Simulation summary

CoPdS3 (space group R3c, No. 161)
functional: PET-OMAD-S (machine-learned potential)
unit cell volume (hexagonal axes, Z = 6): 456.5 Å³

Ti3Re3BeSi2 (space group P-62m, No. 189)
functional: PBE
volume of the conventional unit cell: 125.4 Å³
number of atoms in the cell: 9
volume per atom: 13.93 Å³

CsCl-type TaRu
functional: PBEsol
conventional cell volume: 30.99 Å³
number of atoms in the cell: 2

Sc2Rh4ZnAgB (space group I4mm, No. 107)
functional: BEEF-vdW
unit-cell volume (Z = 2): 271.1 Å³

cubic double perovskite caesium silver indium bromide
functional: r2SCAN
unit cell volume (Z = 4): 1355 Å³
volume per atom: 33.87 Å³

Nb4WCr3N4 (space group Amm2, No. 38)
functional: PBEsol
cell volume (Z = 2): 269.9 Å³

SmCr2Cu2Al (space group P6/mmm, No. 191)
functional: PBE
unit-cell volume: 306.5 Å³
number of formula units Z: 3
volume per atom: 17.03 Å³

ScGaP2O8 (space group P-4, No. 81)
functional: r2SCAN
unit cell volume: 203.9 Å³
number of formula units Z: 1